First-principles data

## Sc2Ga2SiO8 [C2/m]
MACE-MPA-0 (machine-learned potential) results
unit cell volume (Z = 2): 308.8 Å³
volume per atom: 11.88 Å³

## CaMgPd6 [P4/mmm, No. 123]
SOGGA results
cell volume: 124.7 Å³
number of formula units Z: 1
volume per atom: 15.59 Å³

## Ag2P2Te5S [C2, No. 5]
PET-OMat-S (machine-learned potential) results
remark: doubtful: it relaxed to a cell whose proportions differ from the given one's by over 8%
volume of the conventional unit cell (20 atoms): 579.2 Å³
volume per atom: 28.96 Å³

## Mg3ZnCd2Cl6 [C2/m, No. 12]
DFT (r2SCAN) results
remark: doubtful: it relaxed to a cell whose proportions differ from the given one's by over 8%
unit cell volume: 647.8 Å³
number of formula units Z: 2
volume per atom: 26.99 Å³

## Mn4Co3Pd [P4/mmm]
DFT (PBEsol) results
unit cell volume: 95.52 Å³
number of formula units Z: 1
volume per atom: 11.94 Å³

## La3In5O12 [Pm, No. 6]
r2SCANh results
cell volume V: 272.6 Å³
number of formula units Z: 1

## RbLiTe [P4/nmm, No. 129]
DFT (LDA) results
unit cell volume (6 atoms): 178.4 Å³

## Ba7Ru4O15Cl2 [R-3m, No. 166]
DFT (r2SCAN) results
conventional cell volume (hexagonal axes): 1515 Å³
number of formula units Z: 3
volume per atom: 18.04 Å³

## SrLaTa2O3N3 [Pc, No. 7]
r2SCAN+rVV10 results
unit cell volume (20 atoms): 262.6 Å³

## CaY3Al2 [Pmma, No. 51]
DFT (r2SCAN) results
unit cell volume: 324.4 Å³
number of atoms in the cell: 12

## In2TeSe4 [I4/m, No. 87]
r2SCAN+rVV10 results
volume of the unit cell (14 atoms): 398.6 Å³

## Mo4AuC2As [P-6m2, No. 187]
DFT (r2SCAN) results
conventional cell volume: 109.7 Å³
number of atoms in the cell: 8
volume per atom: 13.71 Å³

## SbBO4 [I-4, No. 82]
DFT (r2SCAN) results
cell volume: 157.9 Å³
number of formula units Z: 2
volume per atom: 13.16 Å³

## Fe2Co3Ni3 [Fmmm, No. 69]
MACE-MPA-0 (machine-learned potential) results
unit cell volume: 359.4 Å³
number of atoms in the cell: 32
volume per atom: 11.23 Å³

## VTi3Si4 [Pmmm, No. 47]
DFT (r2SCAN) results
unit cell volume: 111.9 Å³
number of formula units Z: 1
volume per atom: 13.99 Å³

## ZnSiCl6 [P-3, No. 147]
DFT (PBE) results
unit cell volume (24 atoms): 609.4 Å³

## alpha-titanium
MS-B86bl results
cell volume (2 atoms): 34.83 Å³

## Ba2Zn2SiSn [P-6m2, No. 187]
r2SCAN+SOC results
volume of the unit cell: 176.3 Å³
number of formula units Z: 1
volume per atom: 29.38 Å³

## Bi3SbTe6 [Pm, No. 6]
PBE+D3(BJ) results
volume of the conventional unit cell (10 atoms): 331.8 Å³

## LiCr3O8 [Pnnm, No. 58]
DFT (r2SCAN) results
remark: not the ground state
volume of the unit cell (Z = 2): 278.1 Å³
volume per atom: 11.59 Å³

## NiIn6 [P4/mmm, No. 123]
DFT (r2SCAN) results
cell volume V: 164.0 Å³
number of atoms in the cell: 7

## half-Heusler DyNiSb
DFT (PBE) results
unit cell volume: 256.6 Å³
number of formula units Z: 4

## MgCdAgCu [F222, No. 22]
DFT (r2SCAN) results
cell volume V: 269.7 Å³
number of formula units Z: 4
volume per atom: 16.86 Å³

## ordered FeSi0.75Ge0.25 [Im-3m, No. 229]
MACE-MPA-0 (machine-learned potential) results
cell volume (16 atoms): 168.8 Å³